Simulation summary

Q: What does PBEsol, with HSE06's band energies give for tetragonal CdMgTe4Zn2 (I-42m, no. 121) (carriers: electrons)?
A: The acoustic-mode share of the resistance to electron transport, to the nearest 5 percent is 0.00 % and the n-type density-of-states effective mass from HSE06 bands is 0.14 m_0.